PBEsol gives SrMgF4 (Cmc21) a largest harvesting figure e31,f²/ε of 23.2 GPa. a symmetry test for piezoelectricity predicts that inverse perovskite LiBaF3 has a largest harvesting figure e31,f²/ε of 0.0 GPa, a hydrostatic piezoelectric coefficient of 0.0 pC/N, a largest piezoelectric shear coefficient of 0.0 pC/N and a largest coupling of a shear thickness vibration of 0.0 %.